First-principles data

crystal; space group; functional; remark; result
matlockite-type ClFSr; -; DFT-r2SCAN; -; cell volume (Z = 2) 118.7 Å³
AsCdGaSe; R3m, rhombohedral; DFT-PBEsol; -; unit-cell volume (hexagonal axes, 12 atoms) 302.6 Å³
Al8Pt7Ru; Pm-3m, cubic; LAK; -; "volume of the conventional unit cell 231.0 Å³; number of atoms in the cell 16; volume per atom 14.44 Å³"
rock-salt CrN; -; HSE06+D3; -; "conventional cell volume 69.28 Å³; number of formula units Z 4; volume per atom 8.660 Å³"
BaSm2Ti4O12; Pm; RPBE; -; "unit cell volume 2237 Å³; number of formula units Z 9"
AcAgAsBiMg; P3m1, trigonal; r2SCAN+rVV10; -; unit-cell volume (Z = 1) 140.2 Å³
NbOsP; F-43m, cubic; DFT-PBEsol; -; "unit cell volume 199.5 Å³; number of formula units Z 4"
calcite-type CCdO3; -; DFT-r2SCAN; -; cell volume (hexagonal axes, 30 atoms) 347.4 Å³
rock-salt LaSe; -; DFT-PBEsol; -; "conventional cell volume 218.2 Å³; number of atoms in the cell 8"
HfMo5; Cmmm; vdW-DF3-opt1; -; "cell volume 192.8 Å³; number of atoms in the cell 12"
AgAl4Ni7Ti4; P-43m, cubic; EAM (force field); -; "unit cell volume 231.3 Å³; number of formula units Z 1"
Al2GeN4Zn; I-4, tetragonal; AM05; -; "volume of the unit cell (16 atoms) 175.0 Å³; volume per atom 10.94 Å³"
Ag2GeHgS4; Pna21, orthorhombic; DFT-r2SCAN; -; volume of the unit cell (32 atoms) 741.1 Å³
B19 IrW; -; TM; -; "cell volume V 59.29 Å³; number of formula units Z 2"
CuGa5Pd6; P2/m, monoclinic; DFT-PBEsol; -; "volume of the conventional unit cell 169.1 Å³; number of atoms in the cell 12"
hcp Ta; P63/mmc; EAM (force field); doubtful: it relaxed to a cell whose proportions differ from the given one's by over 8%; unit cell volume (2 atoms) 35.48 Å³
As4Cu2GeSi; I-42m, tetragonal; BEEF-vdW; -; "conventional cell volume 349.1 Å³; number of formula units Z 2; volume per atom 21.82 Å³"
Ag2BaPbSi; I4mm, tetragonal; DFT-PBEsol; -; "unit cell volume 242.9 Å³; number of atoms in the cell 10"
Fe2SnV; Fm-3m, cubic; DFT-r2SCAN; -; unit cell volume (16 atoms) 220.2 Å³
Li4FeNbTe2O12; P1; r2SCAN+U; -; volume of the conventional unit cell (20 atoms) 203.0 Å³
LaO3Tl; P63/mmc, hexagonal; DFT-PBEsol; -; volume of the unit cell (10 atoms) 162.7 Å³
AlO5W; Pc, monoclinic; HSE06+D3; -; "conventional cell volume 628.3 Å³; number of formula units Z 8"
Na8SSe3; Pm-3m, cubic; PET-OMAD-S (machine-learned potential); -; "conventional cell volume 302.8 Å³; number of atoms in the cell 12"
hexagonal O2SY2; -; DFT-HSE06; -; "unit cell volume 81.60 Å³; number of formula units Z 1; volume per atom 16.32 Å³"
Cu2TiZn; Fm-3m, cubic; DFT (LDA); -; conventional cell volume (16 atoms) 198.4 Å³
S7TeTi4; R3m, rhombohedral; MACE-MPA-0 (machine-learned potential); -; conventional cell volume (hexagonal axes, 36 atoms) 755.5 Å³
NaOTl; P4/nmm, tetragonal; DFT-HSE06; -; conventional cell volume (6 atoms) 119.9 Å³
F6IrPb; R-3, rhombohedral; HISS; doubtful: it relaxed to a cell whose proportions differ from the given one's by over 8%; cell volume (hexagonal axes, Z = 3) 457.9 Å³
CoTeY; F-43m, cubic; DFT-r2SCAN; -; "unit-cell volume 246.0 Å³; number of formula units Z 4"
S5Se2Sn7; R-3m, rhombohedral; r2SCAN+SOC; -; unit cell volume (hexagonal axes, Z = 3) 1060 Å³
AlGeTa4; I422, tetragonal; rev-vdW-DF2; -; "conventional cell volume 203.4 Å³; number of atoms in the cell 12"
Se; Pbam, orthorhombic; PBE+D3(BJ); -; "conventional cell volume (4 atoms) 87.78 Å³; volume per atom 21.95 Å³"